Crystal  Symmetry  Theory  Result  experiment
C16H22Ce2O14P4  P-1  r²SCAN+rVV10  energy above hull 93 meV/atom; cohesive energy 5.13 eV/atom; density 2.43 g/cm³  -
UY2Rb2Se6  C2/m  r²SCAN+rVV10  energy above hull 5 meV/atom; cohesive energy 4.85 eV/atom; density 4.89 g/cm³; formation energy with spin-orbit coupling -1.899 eV/atom  -
Fe6Y2Sr4O15  Fmm2  r²SCAN+U  energy above hull 63 meV/atom; density 5.25 g/cm³  -
TcNa3Cl7  Cm  r²SCAN+rVV10  energy above hull 79 meV/atom; cohesive energy 3.35 eV/atom; density 2.30 g/cm³  -
Tl2ZnNiF6  P4/mmm  r²SCAN+U  energy above hull 1 meV/atom; density 7.77 g/cm³; formation energy with spin-orbit coupling -2.227 eV/atom  -
VUKCl6  P-31c  r²SCAN+U+rVV10  energy above hull 70 meV/atom; density 3.40 g/cm³; formation energy with spin-orbit coupling -1.979 eV/atom  -
PdSrGeO5  C2/c  r2SCAN  energy above hull 32 meV/atom; cohesive energy 4.71 eV/atom; density 5.63 g/cm³  -
β-TlB3O5  -  r2SCAN  energy above hull 0.0 meV/atom; cohesive energy 6.21 eV/atom; density 4.76 g/cm³; formation energy with spin-orbit coupling -2.318 eV/atom  -
NpCa2Rb3O6  C2/m  r2SCAN  energy above hull 0.0 meV/atom; cohesive energy 5.00 eV/atom; density 5.41 g/cm³; formation energy with spin-orbit coupling -2.699 eV/atom  -
Mo2Gd2O7  I4_1/a  r²SCAN+U  energy above hull 0.0 meV/atom; density 7.35 g/cm³  -
Rb2KNi2F7  I4/mmm  r²SCAN+U  energy above hull 0.0 meV/atom; density 4.28 g/cm³  -
LiN3O4·2H2O  C2/c  r²SCAN+rVV10  energy above hull 154 meV/atom; cohesive energy 3.76 eV/atom; density 1.92 g/cm³  -
SnPuNaBr6  P-31c  r²SCAN+rVV10  energy above hull 45 meV/atom; cohesive energy 3.40 eV/atom; density 4.85 g/cm³; formation energy with spin-orbit coupling -1.475 eV/atom  -
Cr4InCuSe8  F-43m  r2SCAN  energy above hull 0.0 meV/atom; cohesive energy 3.68 eV/atom; density 5.62 g/cm³  -
rhombohedral FeLaO3  -  r²SCAN+U  energy above hull 6 meV/atom; density 6.63 g/cm³  FeLaO3 (orthorhombic, Pnma): density = 6.63 g/cm³
ordered Sc0.25Ga0.75N  Cm  r2SCAN  energy above hull 135 meV/atom; cohesive energy 4.86 eV/atom; density 5.31 g/cm³  -
Fe(OH)Br  C2/m  r²SCAN+U+rVV10  energy above hull 0.0 meV/atom; density 4.31 g/cm³  -
SnK3Cl6  R-3  r²SCAN+rVV10  energy above hull 49 meV/atom; cohesive energy 3.27 eV/atom; density 2.46 g/cm³; formation energy with spin-orbit coupling -1.861 eV/atom  -
C11H15N3O4S  P-1  r²SCAN+rVV10  energy above hull 306 meV/atom; cohesive energy 4.57 eV/atom; density 1.50 g/cm³  -
TaTlOCl4  C2  r²SCAN+rVV10  energy above hull 0.0 meV/atom; cohesive energy 4.55 eV/atom; density 5.45 g/cm³; formation energy with spin-orbit coupling -1.841 eV/atom  -
GaSiSe3  C2/m  r²SCAN+rVV10  energy above hull 74 meV/atom; cohesive energy 3.69 eV/atom; density 4.55 g/cm³  -
Ru2ZnBa3O9  P-3m1  r2SCAN  energy above hull 10 meV/atom; cohesive energy 5.17 eV/atom; density 6.97 g/cm³  -
Cr2NiS4  C2/m  r2SCAN  energy above hull 10 meV/atom; cohesive energy 4.24 eV/atom; density 4.28 g/cm³  -
C14H16CdCl4N2  P2_1/c  r²SCAN+rVV10  energy above hull 145 meV/atom; cohesive energy 4.64 eV/atom; density 1.76 g/cm³  -
C18H38N4O7  C2  r²SCAN+rVV10  energy above hull 85 meV/atom; cohesive energy 4.38 eV/atom; density 1.29 g/cm³  -
C6H4BrN3O4  P21/c  r²SCAN+rVV10  energy above hull 548 meV/atom; cohesive energy 4.72 eV/atom; density 2.19 g/cm³  -
HgCaLi2Cl6  R3  r2SCAN  energy above hull 33 meV/atom; cohesive energy 3.21 eV/atom; density 3.41 g/cm³; formation energy with spin-orbit coupling -1.853 eV/atom  -
C12H6N18ORb2  C2/c  r²SCAN+rVV10  energy above hull 141 meV/atom; cohesive energy 5.18 eV/atom; density 1.97 g/cm³  -
AcKS2  R-3m  r²SCAN+rVV10  energy above hull 0.0 meV/atom; cohesive energy 4.92 eV/atom; density 4.47 g/cm³; formation energy with spin-orbit coupling -2.190 eV/atom  -
NiLa2BaO5  Immm  r²SCAN+U  energy above hull 0.0 meV/atom; density 6.61 g/cm³  -
SnPb2BaBr8  P2/m  r²SCAN+rVV10  energy above hull 73 meV/atom; cohesive energy 3.28 eV/atom; density 4.88 g/cm³; formation energy with spin-orbit coupling -1.250 eV/atom  -
RbZn4B3O9  P2/c  r2SCAN  energy above hull 4 meV/atom; cohesive energy 5.12 eV/atom; density 4.00 g/cm³  -